First-principles data

HSE06 hybrid DFT gives rhombohedral Al4C3 (space group R-3m) a calculated minimum direct energy gap of 2.927 eV.
HSE06 hybrid DFT gives Pb₂TeCl₂ (space group R-3m) a calculated minimum direct energy gap of 2.391 eV.
HISS predicts that KNaPdSe₂ (space group Cmc2₁) has a calculated minimum direct energy gap of 2.757 eV and a reciprocal of the direction-averaged inverse hole effective mass of 0.982 m0.
B1WC gives Rb₃NbSeTe₃ (space group R3m) a calculated minimum direct energy gap of 2.072 eV.
MS2 predicts that ordered Si₀.₅Ge₀.₅ (space group Fmmm) has a calculated minimum direct energy gap of 0.590 eV.
HSE06 hybrid DFT gives chalcopyrite zinc silicon arsenide (biaxially strained by -3.6% in the (110) plane) a calculated minimum direct energy gap of 1.278 eV, an E_strain of 30.41 meV per atom and a ⟨σ∥⟩ (tension positive) of -6.258 GPa. In the lab, unstrained ZnSiAs2 (I-42d) shows a smallest direct gap of 2.12 eV (300 K, reflectance spectra).
DFT-LDA predicts that LiBC₄As₄ (space group P-43m) has a calculated minimum direct energy gap of 2.632 eV.
r2SCAN+rVV10 predicts that Sn₂H₂Cl₄ (space group P2₁/c) (biaxially strained by -1% in the (001) plane) has a calculated minimum direct energy gap of 3.678 eV.